DFT results

crystal; space group; method; result
CaNi2GeAs; I4mm; r²SCAN; "nearest-neighbour bond length d(Ni–Ge) 2.34 Å; nearest-neighbour bond length d(Ni–As) 2.35 Å; nearest-neighbour bond length d(Ca–As) 3.14 Å"
YNb3Se6; P63/mcm; r²SCAN; "nearest-neighbour bond length d(Nb–Se) 2.61 Å; nearest-neighbour bond length d(Y–Se) 2.82 Å"
Sc4GeTe4; C2/m; r2SCAN+rVV10; "nearest-neighbour bond length d(Sc–Ge) 2.75 Å; nearest-neighbour bond length d(Sc–Te) 2.88 Å"
Zr6Pd5Cu; P-1; r²SCAN; "nearest-neighbour bond length d(Zr–Pd) 2.71 Å; nearest-neighbour bond length d(Zr–Cu) 2.78 Å"
CaAl2Si2; I4/mmm; r²SCAN; "nearest-neighbour bond length d(Al–Si) 2.54 Å; nearest-neighbour bond length d(Ca–Si) 3.19 Å"
TiMn2 Laves phase; -; r²SCAN; "minimum Mn–Mn interatomic distance 2.41 Å; minimum Ti–Ti interatomic distance 2.85 Å"
Ca2HfPt4Ga3; P-4m2; r²SCAN; "nearest-neighbour bond length d(Pt–Ga) 2.50 Å; nearest-neighbour bond length d(Hf–Pt) 2.65 Å; nearest-neighbour bond length d(Ca–Ga) 3.17 Å"
C6H6AgNO3S; P21/c; r2SCAN+rVV10; "nearest-neighbour bond length d(N–H) 1.02 Å; nearest-neighbour bond length d(C–H) 1.08 Å; minimum C–C interatomic distance 1.38 Å; nearest-neighbour bond length d(O–S) 1.47 Å; nearest-neighbour bond length d(Ag–N) 2.23 Å"